Calculated properties

At the DFT-r2SCAN level, Mn₃FeIr₄ [Pmmm] shows a states at the Fermi level of 0.66 per eV per atom.
At the DFT-r2SCAN level, Sr2ZnGe2Si [P63/mmc] shows a states at the Fermi level of 0.082 per eV per atom.
According to DFT-r2SCAN, Mg₅Al₉ [R3̄m] has a states at the Fermi level of 0.38 per eV per atom.
At the DFT-r2SCAN level, Mn14FeGa [Cmmm] shows a states at the Fermi level of 0.65 per eV per atom.
According to DFT-r2SCAN, Ba₂Pd₁₂P₇ [P3̄] has a states at the Fermi level of 0.59 per eV per atom.
According to DFT-r2SCAN, Y₄Cu₃Ag [Pmmm] has a states at the Fermi level of 0.54 per eV per atom.
At the DFT-r2SCAN level, In3Ga8Sn [P3m1] shows a states at the Fermi level of 0.38 per eV per atom.
According to DFT-r2SCAN, EuZn₂Ge₂ [P4/nmm] has a states at the Fermi level of 0.29 per eV per atom.